First-principles data

compound, space group, case, method, result
orthorhombic Ni₅Ge₃, "Cmmm, No. 65", -, DFT (r2SCAN), formation energy -0.18 eV per atom
C7H5KOS, C2/c, electrons, HSE06+SOC, Seebeck coefficient at 600 K (doping 1e+18 per cm³) -654 μV/K; Seebeck coefficient at 600 K (doping 1e+19 per cm³) -456 μV/K; Seebeck coefficient at 600 K (doping 1e+20 per cm³) -262 μV/K; Seebeck coefficient at 600 K (doping 1e+21 per cm³) -102 μV/K
monoclinic Na(H₃PO₄)(HSO₄), "P2₁, No. 4", -, r²SCAN+rVV10, bulk modulus 30 GPa
Fm3̄m BaO (100) covered by I4̄2d ZnGeP₂ (100), -, -, r²SCAN+rVV10 with HSE06 band edges, valence offset (film less substrate) 1.85 eV; conduction offset (film less substrate) 0.490 eV
tetragonal ditin(II) oxide sulfate, "P4̄2₁c, No. 114", -, DFT (r2SCAN), field gradient Vzz (S) 1.50 ×10²¹ V/m²; field gradient's asymmetry (S) 0.58; quadrupole coupling size (S) 2.51 MHz; highest NQR line (S) 1.32 MHz
monoclinic Ta₂CoNiSi₄, "Pm, No. 6", -, DFT (r2SCAN), mean distance from the Ta site to its 16 nearest neighbours 2.917 Å
rhombohedral Bi₂NiTiO₆, "R3, No. 146", -, r²SCAN+U, largest spin moment within a sphere 1.70 μB
orthorhombic dicalcium stannate, "Pbam, No. 55", -, DFT (r2SCAN), formation energy -2.74 eV per atom
La6BO6N3, Cmcm, -, hybrid DFT (HSE06), electronic permittivity 4.75; refractive index 2.18; birefringence 0.030; reflectance below the gap 0.138; electronic polarisability 33.4 Å³ per formula unit
tetragonal Hf₂Pt₉Al, "P4/mmm, No. 123", -, DFT (r2SCAN), elastic constant (C11) 345 GPa; elastic constant (C12) 201 GPa; elastic constant (C13) 200 GPa; elastic constant (C33) 344 GPa; elastic constant (C44) 130 GPa; elastic constant (C66) 130 GPa
YRh2Sn, I4/mmm, -, DFT (r2SCAN), shear modulus 59.1 GPa; Young's modulus 157 GPa; Poisson ratio 0.32; density 9.53 g/cm³; hydrostatic bulk modulus 149 GPa; universal anisotropy index 0.53
tetragonal HfSiS, "P4/nmm, No. 129", -, DFT (r2SCAN), interband ε2 (0.5 eV) 51; interband ε2 (0.75 eV) 10; interband ε2 (1 eV) 6.5; interband ε2 (1.25 eV) 7.3; interband ε2 (1.5 eV) 12; interband ε2 (2 eV) 12